[BEEF-vdW] Hf2Zn2Ga (space group P4/mbm): D(E) averaged from about 0.4 eV below to about 0.4 eV above EF = 0.482 states/eV per atom
[r2SCAN+rVV10] NaCl(100) [Fm-3m] on Bi2In4S9(100) [P21/m]: W_sep = 0.182 J m-2, minimum atom–atom distance between film and substrate = 2.87 angstrom, dipole potential step across the interface = -0.972 eV
[r2SCAN+U] NiP2O7 (space group R-3): Vzz(Ni) = -0.95 ×10²¹ V/m², EFG asymmetry parameter η at the Ni site = 0.00, absolute value of eQV_zz/h at the nickel nucleus = 3.72 MHz, frequency of the uppermost Ni NQR line = 1.86 MHz, Vzz(P) = 5.06 ×10²¹ V/m², EFG asymmetry parameter η at the P site = 0.00
[r2SCAN] FePt4 (space group I4/m): per-atom electron population of the occupied Fe(3d) states = 6.4, DOS-weighted average of E − EF over occupied Fe 3d states = -3.75 eV, per-atom electron population of the occupied Pt(5d) states = 9.0, DOS-weighted average of E − EF over occupied Pt 5d states = -3.53 eV
[r2SCAN+rVV10 shifted to the HSE06 gap] InCl2F (space group Immm): photon energy hν at the 1 per micron onset of direct absorption = 5.19 eV, calculated absorption onset energy minus bandgap = 0.42 eV, photon energy hν at the 10 per micron onset of direct absorption = 5.79 eV, α_dir(589 nm) = 0.00 per μm, ideal PCE at 0.5 μm absorber thickness (direct transitions only) = 0.0 %
[r2SCAN] Sr2AmRuO6 (space group P21/c): shortest Ru–O bond length = 1.96 angstrom, shortest Am–O bond length = 2.20 angstrom, shortest Sr–O bond length = 2.52 angstrom
[LDA] 3R-indium monoselenide, at 3 GPa: calculated min. direct gap = 0.395 eV [observed: InSe (rhombohedral, R3m) at ambient pressure: smallest direct gap = 1.35 eV]
[HSE06] LaAgMo2O8 (silver lanthanum molybdate) (space group I-4), at 5 GPa: calculated min. direct gap = 3.799 eV
[r2SCAN] Ba4Rh2In3 (space group C2/m): shear modulus = 12.7 GPa, Young's modulus = 33.2 GPa, Poisson ratio = 0.31, D_calc = 6.08 g/cm3, bulk modulus B = 28.4 GPa, universal elastic anisotropy index = 1.7
[r2SCAN] YAg2Al5 (space group Immm): plasma energy = 4.73 eV, √⟨v_F²⟩ = 7.77 ×10⁵ m/s, figure of merit ρ0λ = 18.0 ×10⁻¹⁶ Ω m², plasma frequency along the direction where it is lowest = 3.94 eV, maximum Drude plasma frequency = 5.60 eV, ρ × λ (best axis) = 13.8 ×10⁻¹⁶ Ω m²
[r2SCAN] HfCo6Zn5 (space group Cmmm): shortest Co–Zn bond length = 2.44 angstrom, shortest Hf–Co bond length = 2.57 angstrom
[r2SCAN+rVV10] Ca5GeSe6 (space group C2/m): averaged Ca self-IFC = 81 N/m, averaged Ge self-IFC = 39 N/m, averaged Se self-IFC = 82 N/m